With DFT (r2SCAN), we obtain for tetragonal Fe4Nb2Hf2Ge3Si4 (space group I4/mmm, #139) a density of 8.55 g/cm³, an energy above competing phases of 28 meV/atom, a cohesive energy of 5.45 eV/atom and a states at Fermi level of 0.48 per eV per atom.
With DFT (r2SCAN), we obtain for orthorhombic NaSi2O4(OH)·H2O (space group Fdd2, #43) a strongest Raman line of 2524 cm-1, a strongest Raman line percent of area of 17, a strongest Raman line efficiency of 25 ×10⁻⁹ per cm per sr, a total Raman efficiency of 150 ×10⁻⁹ per cm per sr and a mean electronic permittivity of 2.29.
Calculations on orthorhombic Sn3Pd5Ba2(101) surface (space group Ibam, #72) with DFT (r2SCAN) yield a work function of 3.34 eV.
With DFT (r2SCAN), we obtain for orthorhombic MnTmGe (space group Pnma, #62) a mean Bader charge (Tm) of 1.49 e, a mean Bader charge (Mn) of 0.20 e and a mean Bader charge (Ge) of -1.69 e.